First-principles data

Compound & Space group & Functional & Result \\
\hline
La$_8$AsP$_3$S$_4$ & R$\bar{3}$m & r2SCAN+rVV10 & occupied As 4p band center relative to the Fermi level -2.50 eV; number of 3p electrons per phosphorus atom in filled states 3.8; occupied P 3p band center relative to the Fermi level -2.57 eV; number of 3p electrons per sulfur atom in filled states 4.6; occupied S 3p band center relative to the Fermi level -4.41 eV \\
Ba2GeSbSe5 & Cmc21 & r2SCAN+rVV10 & occupied Sb 5s band center relative to the Fermi level -9.26 eV; number of 5p electrons per antimony atom in filled states 2.4; number of 4p electrons per selenium atom in filled states 4.8; occupied Se 4p band center relative to the Fermi level -3.18 eV \\
In$_2$CrS$_4$ & Imma & DFT (r2SCAN) & occupied S 3p band center relative to the Fermi level -4.11 eV \\
KUTiTe5 & Pmma & r2SCAN+rVV10 & occupied Ti 3d band center relative to the Fermi level -2.26 eV; number of 5s electrons per tellurium atom in filled states 1.8; occupied Te 5s band center relative to the Fermi level -11.04 eV; number of 5p electrons per tellurium atom in filled states 4.4; occupied Te 5p band center relative to the Fermi level -2.61 eV \\
TlFe$_3$Te$_3$ & P2$_1$/m & DFT (r2SCAN) & occupied Te 5s band center relative to the Fermi level -11.43 eV; number of 5p electrons per tellurium atom in filled states 4.5; occupied Te 5p band center relative to the Fermi level -2.94 eV \\